orthorhombic Sr5Co2F16 (Ccce) was studied in r²SCAN+U, where its gap slope with pressure equals -4.1 meV/GPa, its theoretical gap slope with log volume equals 0.25 eV, its theoretical least direct gap slope with log volume equals 0.26 eV, its log moment slope with log volume equals 0.00 and its hydrostatic bulk modulus equals 59.7 GPa. double perovskite Ba2CoWO6 was studied in DFT-PBEsol, where its energy of formation equals -2.39 eV per atom.